Simulation summary

FrBrF4 [Immm] was studied in r²SCAN, where its unit-cell volume equals 495.6 Å³, its number of atoms in the cell equals 24 and its volume per atom equals 20.65 Å³.
Within HSE06+D3, monazite-type strontium chromate is found to have a conventional cell volume of 335.8 Å³, a number of formula units Z of 4 and a volume per atom of 13.99 Å³.